First-principles data

Crystal, Space group, System, Functional, Remark, Result
beta-Si₃N₄, -, complex of Ti substituting for Si and Al substituting for Si, DFT-HSE06, shallow levels aren't counted, upper limit of the stable charge-state range 0 e; lowest stable charge state q_min -2 e
cuprite (Cu₂O), -, complex of N substituting for O and Mg substituting for Cu, DFT-HSE06, Mg_Cu–N_O(+1) has rearranged away from the named sites; shallow levels aren't counted, upper limit of the stable charge-state range 1 e
zinc-blende BAs, -, complex of Si substituting for As and Si substituting for As, DFT-HSE06, shallow levels aren't counted, upper limit of the stable charge-state range -1 e; lowest stable charge state q_min -2 e
monoclinic ZrO₂, P2₁/c, complex of H in an interstitial position and Sc substituting for Zr, DFT-HSE06, shallow levels aren't counted, upper limit of the stable charge-state range 1 e; lowest stable charge state q_min -2 e
hafnon (HfSiO₄), -, complex of a Si-on-Hf antisite defect and a Si-on-Hf antisite defect, DFT-HSE06, Si_Hf–Si_Hf(+4) may not be converged; shallow levels aren't counted, upper limit of the stable charge-state range 4 e
wurtzite GaN, P6₃mc, complex of C substituting for Ga and Al substituting for Ga, DFT-HSE06, shallow levels aren't counted, upper limit of the stable charge-state range 2 e; lowest stable charge state q_min 1 e
zinc-blende GaAs, -, complex of Mg substituting for Ga and Cu substituting for Ga, DFT-HSE06, shallow levels aren't counted, upper limit of the stable charge-state range -1 e; lowest stable charge state q_min -3 e
zinc-blende AlAs, F4̄3m, complex of Te substituting for As and O substituting for As, DFT-HSE06, shallow levels aren't counted, upper limit of the stable charge-state range 2 e